Computed values

crystal, space group, functional, remark, result
molybdenum dioxide (MoO2), "Pnma, #62", r²SCAN, -, total spin moment 0.00 μB per formula unit
Ag2CdSiTeS3, "Cm, #8", HSE06, -, total spin moment 0.00 μB/formula unit
Tl2TeS3, Pnma, r²SCAN, -, magnetic moment 0.00 μB/formula unit
potassium dichloroargentate (KAgCl2), "P63mc, #186", r2SCAN+rVV10, -, magnetic moment 0.00 μB per formula unit
MnSc2Se4, "C2/m, #12", r²SCAN, -, net magnetic moment 0.00 μB/formula unit
CsRbLi2O2, "C2/m, #12", optB86b-vdW, -, net magnetic moment 0.00 μB per formula unit
Y6MnGa2, "P-62m, #189", r²SCAN, -, total spin moment 0.37 μB/formula unit
LiYMn2F8, "I422, #97", r²SCAN, -, total magnetic moment 0.00 μB per formula unit
MgRh7H2, P4/mmm, GGA-PBE, -, magnetic moment 0.00 μB per formula unit
La2NiGeO6, "P4/mmm, #123", GGA-PBEsol, another spin order may be lower, net moment per formula unit 0.57 μB
Eu2CN2Cl2, "C2/m, #12", HSE06, -, net magnetic moment 14.0 μB per formula unit
rock-salt vanadium carbide, -, r²SCAN, -, magnetic moment 0.00 μB per formula unit
SrNi3, "R-3m, #166", SOGGA11, -, total spin moment 0.76 μB per formula unit
Fe6GaSb3, "P4/mmm, #123", r²SCAN, the magnetic order is undecided, total spin moment 0.00 μB/formula unit
PbBi2O4, "C2/m, #12", r2SCAN+rVV10, -, net magnetic moment per f.u. 0.00 μ_B
RbCoF3, P4/mmm, r²SCAN, -, magnetic moment per formula unit 0.00 μB
chalcopyrite BeCN2, -, r2SCAN+rVV10, -, total magnetic moment 0.00 μB per formula unit
HfMoSi, "P-62m, #189", GGA-PBE, -, magnetic moment per formula unit 0.00 μB
Ba3Os2MnO9, "P3m1, #156", PBE+U, another spin order may be lower, total spin moment 5.00 μB/formula unit
SrCrF6, "P312, #149", r²SCAN, another spin order may be lower, total magnetic moment 2.0 μB per formula unit
FeAg2, "Pnma, #62", OFR2, another spin order may be lower, net moment per formula unit 2.78 μB
Ti8Ru8Ir8Ga7Si, "F-43m, #216", r²SCAN, -, total spin moment per formula unit 0.00 μB
MnCoPd2Ni8, "I4mm, #107", HSE06, another spin order may be lower, total magnetic moment 13.10 μB per formula unit
NaScTi2O6, "R3, #146", HSE06, -, total spin moment 0.00 μB/formula unit
YScCr2O8, "I-4m2, #119", HSE06, another spin order may be lower, total magnetic moment 2.00 μB per formula unit
Rb3V5O14, "P31m, #157", r2SCAN+rVV10, -, magnetic moment 0.00 μB per formula unit
Ca2Pd4As3, "I-4m2, #119", r²SCAN, -, net magnetic moment 0.00 μB per formula unit
TiVO4, "Cmmm, #65", GGA-PBEsol, -, total magnetic moment per formula unit 0.99 μB
HMnOI, Pmc21, HSE06, -, total magnetic moment per formula unit 0.00 μB
Cs2VF5, "P4/mmm, #123", r2SCAN+U, -, total magnetic moment per formula unit 0.00 μB
LuCuW2O8, "P2/c, #13", r2SCAN+rVV10, -, total spin moment 0.00 μB/formula unit
scheelite-type AgTcO4, I41/a, r2SCAN+rVV10, -, total magnetic moment 0.00 μB/formula unit